DFT results

formula & symmetry & method & remark & result \\
\hline
TlTaS₃ & P6₃mc & DFT (r2SCAN) & - & unit cell volume (Z = 2) 253.4 Å³ \\
ZrPdSi & Pnma & PET-MAD-S 1.6+D3(BJ) (machine-learned potential) & - & unit cell volume 193.9 Å³; number of atoms in the cell 12; volume per atom 16.16 Å³ \\
NbCo₂Al₃ & P4/mmm & AM05 & - & unit cell volume 77.61 Å³; number of atoms in the cell 6 \\
BaCaFeF₇ & P2₁/c & r²SCAN+U & - & unit cell volume (Z = 4) 571.2 Å³ \\
MgHg₂ZnTe₄ & R3m & DFT (r2SCAN) & - & unit cell volume (hexagonal axes) 798.5 Å³; number of atoms in the cell 24 \\
YVO4 & I41/amd & optB86b-vdW & - & unit cell volume 320.2 Å³; number of formula units Z 4 \\
CuZn₂GaTe₄ & I4̄ & r²SCAN+rVV10 & - & unit cell volume 439.8 Å³; number of formula units Z 2; volume per atom 27.49 Å³ \\
CuNiO₂ & P4/mmm & DFT-PBEsol & doubtful & unit cell volume 35.38 Å³; number of atoms in the cell 4 \\
BaGa2SnO6 & P63/m & hybrid DFT (HSE06) & - & unit cell volume 296.8 Å³; number of formula units Z 2; volume per atom 14.84 Å³ \\
HfTiCSb & P63mc & DFT (r2SCAN) & - & unit cell volume 129.2 Å³; number of atoms in the cell 8 \\
Ba₂TiSnO₆ & P4/mmm & DFT (r2SCAN) & - & unit cell volume 134.6 Å³; number of atoms in the cell 10; volume per atom 13.46 Å³ \\
β-cristobalite SiO₂ & I4̄2d & rev-vdW-DF2 & - & unit cell volume (12 atoms) 172.7 Å³ \\
HfZn & Pm3̄m & DFT (r2SCAN) & - & unit cell volume (Z = 1) 35.14 Å³; volume per atom 17.57 Å³ \\
TaHfMoRh & P4mm & optB88-vdW & - & unit cell volume (4 atoms) 68.26 Å³ \\
Pt₂SSe & P4̄m2 & DFT (r2SCAN) & - & unit cell volume 80.48 Å³; number of formula units Z 1 \\
La₄Y₂Si₃Se₃ & C2/m & DFT-PBEsol & - & unit cell volume (24 atoms) 644.8 Å³ \\